Calculated properties

r²SCAN with HSE06 band edges gives N at the S position in AgCd2AlS4 [#121] an unpaired-spin count for q = +2 of 1, an unpaired-spin count for q = +1 of 0.00, an unpaired-spin count for q = 0 of 1 and an unpaired-spin count for q = -1 of 0.00.

r²SCAN+SOC predicts that electron carriers in ZrSnS3 [#62] (remark: The undoped crystal's own electrons and holes change the coefficient by 10 μV/K or more up to 10¹⁸ per cm³ at 900 K, and the second set's often at heavier doping and lower temperature too. Those values hang on the gap, and on giving electrons and holes the same relaxation time. r2SCAN usually makes a gap too narrow. HSE06 gives these bands a gap of 1.52 eV) has a max. power factor/τ (T = 300 K) of 14 ×10¹⁰ W/(m K² s), a max. power factor/τ (T = 600 K) of 27 ×10¹⁰ W/(m K² s) and a max. power factor/τ (T = 900 K) of 40 ×10¹⁰ W/(m K² s).

r²SCAN+rVV10 gives La4As3 [#220] a ΔE_f of -1.55 eV atom⁻¹.

DFT (r2SCAN) predicts that Ca5Zr3F22 [#18] has a shear modulus G of 41 GPa and an elastic modulus (E) of 108 GPa.

DFT (r2SCAN) predicts that In2GaAl3As4Sb2 [#8] has a highest Γ-point phonon frequency of the simulation cell of 352.3 cm-1 and a mixing energy relative to In3Al3As4Sb2 and Ga3Al3As4Sb2 in the Cm structure of 22.73 meV/atom.

r²SCAN with HSE06 band edges predicts that Se vacancy in Sr2Bi2O2Se3 [C2/m] (site 4i at 0.37 0 0.29) (remark: further charges may be stable) has an emission FWHM at 300 K for electron capture in charge state +2 of 0.33 eV.

hybrid DFT (HSE06) predicts that SrAuO2 [#12] has a theoretical energy gap of 3.08 eV.

DFT (r2SCAN) gives MoPt5Zn4 [#123] a resistivity × MFP, worst axis of 17.3 ×10⁻¹⁶ Ω m².

DFT (r2SCAN) gives TiRhIrAl [#216] a 3d orbital population per Ti atom (occupied states) of 2.7, an occupied Ti 3d band center relative to the Fermi level of -3.48 eV, a 4d orbital population per Rh atom (occupied states) of 8.4, an occupied Rh 4d band center relative to the Fermi level of -3.69 eV, a 5d orbital population per Ir atom (occupied states) of 8.1 and an occupied Ir 5d band center relative to the Fermi level of -3.98 eV.

hybrid DFT (HSE06) predicts that a N interstitial defect in a-O66.67Zr33.33 (avg. over sites) (remark: this method missed its lab check; a learned potential made the glass; only 2 of 6 sites gave a value) has a vertical trap level above the valence band edge for q = +1 → 0 of 4.01 eV and an E_CBM − ε_vert(+1→0) of 1.28 eV.

r²SCAN+U gives LiAgMnCl4 [Imma] a ΔE_f of -1.46 eV atom⁻¹.

r²SCAN+U predicts that Ba2V3O9 [P21] has a Pugh ratio (K/G) of 1.78, a compressional wave velocity of 4.58 km/s, a transverse speed of sound of 2.60 km/s, an average acoustic velocity of 2.89 km/s, a Debye characteristic temperature of 349 K and a minimal lattice thermal conductivity (k_min) of 0.90 W m-1 K-1.